Calculated properties

According to DFT (PBEsol), NbPtSi2 (Pmmm) has a conventional cell volume of 57.41 Å³, a number of formula units Z of 1 and a volume per atom of 14.35 Å³.
According to r2SCAN+D3(BJ), Sr2ScSbO6 (I4/m) has a conventional cell volume (20 atoms) of 257.9 Å³.
According to SevenNet-l3i5 (machine-learned potential), ScLiCs2Cl6 (Fm-3m) has a conventional cell volume (40 atoms) of 1127 Å³.
According to r2SCAN meta-GGA, Ga2Au2Ba3 (Immm) has a conventional cell volume (Z = 2) of 443.9 Å³.
At the r2SCAN+D3(BJ) level, 1T-HfTe2 (P-3m1) shows a conventional cell volume of 92.10 Å³ and a number of formula units Z of 1.
According to r2SCAN meta-GGA, NaKCsSb (P-3m1) has a conventional cell volume (Z = 2) of 334.1 Å³.
At the mBEEF level, HfPt6Si4 (P-6m2) shows a conventional cell volume (11 atoms) of 162.2 Å³.
According to r2SCAN meta-GGA, AlNiCoSc2 (Imm2) has a conventional cell volume (Z = 2) of 158.1 Å³.